1. Sr3Ga2NbO9 (P-3m1, No. 164): r2SCAN meta-GGA log moment slope with log volume 0.17, hydrostatic bulk modulus 170 GPa
2. CuPtSbS2 (Cmc21, No. 36): r2SCAN meta-GGA plasma frequency 0.60 eV, rms Fermi velocity 2.27 ×10⁵ m/s, resistivity times mean free path 333 ×10⁻¹⁶ Ω m², lowest plasma frequency 0.52 eV, highest plasma frequency 0.66 eV, resistivity times mean free path along best axis 281 ×10⁻¹⁶ Ω m²
3. Pd3Se4(110) slab (C2/m, No. 12), 10.9 Å film: HSE06 hybrid DFT (remark: doubtful: it includes the strain energy of another functional's geometry) surface energy 0.33 J/m²
4. C26H10F8 (P-1, No. 2): r²SCAN+SOC valence spin splitting 0.00 meV, valence spin splitting coefficient α 0.00 eV Å, conduction spin splitting 0.00 meV, conduction spin splitting coefficient α 0.00 eV Å
5. BaSr2O3 (P-3m1, No. 164), substitutional La on the Sr site, in the growth that favours it most: r²SCAN with HSE06 band edges (remark: further charges may be stable) formation energy with Fermi level at valence band top (charge +1) -3.86 eV, formation energy with Fermi level at valence band top (charge 0) 0.28 eV
6. Mn2Fe5 (P-1, No. 2): r2SCAN meta-GGA shear modulus 60 GPa, Young's modulus 154 GPa
7. Ca6SnO8 (Fm-3m, No. 225), H interstitial defect: r²SCAN with HSE06 band edges zero phonon line (hole capture at charge -1) 3.82 eV, relaxation energy (hole capture at charge -1) 1.10 eV, mean phonon energy (hole capture at charge -1) 49 meV, lower bound on the Huang Rhys factor (hole capture at charge -1) 22.7, classical barrier to nonradiative capture (hole capture at charge -1) 1.66 eV, emission peak if radiative (hole capture at charge -1) 2.71 eV
8. Ca3Rh2Pd2As4 (P-3m1, No. 164): r2SCAN meta-GGA plasma frequency 4.63 eV, rms Fermi velocity 5.79 ×10⁵ m/s, resistivity times mean free path 15.7 ×10⁻¹⁶ Ω m², lowest plasma frequency 0.63 eV, highest plasma frequency 5.66 eV, resistivity times mean free path along best axis 10.7 ×10⁻¹⁶ Ω m²
9. Hf3Pd12Bi (P4/mmm): r2SCAN meta-GGA energy of formation -0.71 eV per atom
10. MgAg4Sn (C2/m, No. 12): r2SCAN meta-GGA energy of formation -0.06 eV per atom
11. Hf5Pd3 (P4/mmm), (110) surface, 4.6 Å film: MVS work function 3.96 eV
12. α-germanium monosulfide, substitutional N on the S site, in the growth that favours it most: r²SCAN+rVV10 with HSE06 band edges formation energy with Fermi level in mid gap 1.69 eV
13. Sc4AuSiN (Cmcm, No. 63): r2SCAN meta-GGA field gradient Vzz (Si) -1.32 ×10²¹ V/m², field gradient's asymmetry (Si) 0.17, field gradient Vzz (N) 2.32 ×10²¹ V/m², field gradient's asymmetry (N) 0.06, quadrupole coupling size (N) 1.15 MHz, highest NQR line (N) 0.878 MHz
14. ferroelectric orthorhombic hafnium oxide, Mn interstitial defect: r²SCAN with HSE06 band edges (remark: further charges may be stable) emission width at 300 K (hole capture at charge +1) 0.73 eV
15. NaAsP2S6 (P1, No. 1), wavelength: 1550: at 1550 nm, r²SCAN carried to HSE06's gap by Miller's rule largest phase-matched effective d at 1550 nm 25.25 pm/V, phase-matched d²/n³ at 1550 nm 48.71 pm²/V², powder's d at 1550 nm 31.06 pm/V, largest d for like polarisations at 1550 nm 70.41 pm/V
16. MgAgAu2 (I4/mmm, No. 139): r2SCAN meta-GGA states at Fermi level with spin-orbit coupling 0.28 per eV per atom
17. KNbS2 (P21/m, No. 11): r2SCAN meta-GGA energy of formation -1.34 eV per atom
18. Pd5Ag4 (I4/mmm, No. 139): DFT (PBEsol) reflectance at 589 nm 63.27 %, refractive index at 589 nm 2.111, extinction coefficient at 589 nm 3.648, extinction coefficient at 193 nm 1.374
19. HfIn3 (I4/mmm, No. 139): PET-OMat-S (machine-learned potential) elastic constant C44 24.09 GPa, highest zone-centre vibration of the computed cell 154.0 cm⁻¹, Poisson's ratio (Hill average) 0.321, longitudinal speed of sound in a polycrystal 3.580 km/s, transverse speed of sound in a polycrystal 1.840 km/s, elastic Debye temperature 216.2 K
20. CaFeV(P2O7)2 (P1): r²SCAN+U shear modulus 36.9 GPa, Young's modulus 91.7 GPa, Poisson ratio 0.24, density 3.01 g/cm³, hydrostatic bulk modulus 50.8 GPa, universal anisotropy index 2.0
21. Sr3Ni2PuO9 (P-3m1, No. 164): HSE06 hybrid DFT theoretical gap of one spin 3.35 eV
22. SrAl2O4 (P21): Boltzmann equation in the hybrid HSE06 share of the lattice thermal conductivity that is tunnelling between modes at 300 K by the Boltzmann equation in HSE06 22.59 %, ratio of the best direction's lattice thermal conductivity to the worst's at 300 K by the Boltzmann equation in HSE06 1.19, lattice thermal conductivity in its worst direction at 300 K by the Boltzmann equation in HSE06 2.33 W/(m K), mean width of the phonons, as a share of their frequency, at 300 K by the Boltzmann equation in HSE06 2.38 %, mean lattice thermal conductivity in HSE06 at 300 K 2.6 W/(m K)
23. HfZrTiAg (P4mm, No. 99): r2SCAN meta-GGA colour CIELAB (L*) 84, colour CIELAB (a*) 2, colour CIELAB (b*) 7, colour CIELAB (C*) 7
24. Ba4O2TeSe (Amm2): r2SCAN meta-GGA density 5.107 g/cm³, mean distance to the nearest neighbour 2.786 Å, lattice constant a 7.534 Å, lattice constant b 4.455 Å, lattice constant c 15.26 Å, mean distance from the Ba site to its 2 nearest neighbours 2.561 Å